Simulation summary

perturbation theory (r2SCAN) gives CdAlBiTe (space group R3m, #160) an ε<sub>∞</sub> (AMSET input) of 11.5. r²SCAN gives Ni<sub>2</sub>PdPt<sub>5</sub> (space group P1, #1) a Ni–Pt nearest-neighbor distance of 2.65 Å, a Pd–Pt nearest-neighbor distance of 2.71 Å and a shortest Pt–Pt distance of 2.71 Å. r²SCAN gives Ti5NbIr6 (space group Immm) a mean atomic volume of 15.0 Å³/atom. r2SCAN+rVV10 shifted to the HSE06 gap predicts that C<sub>3</sub>H<sub>6</sub>N<sub>6</sub>O (space group P2<sub>1</sub>/c, #14) has a photon energy hν at the 1 per micron onset of direct absorption of 4.45 eV, a computed E<sub>onset</sub> − E<sub>g</sub> of 0.10 eV, a photon energy hν at the 10 per micron onset of direct absorption of 4.86 eV, a direct-transition absorption coefficient α(589 nm) of 0.00 per μm and a limiting efficiency of a 0.5-micrometre-thick solar cell based on the direct absorption spectrum of 0.0 %.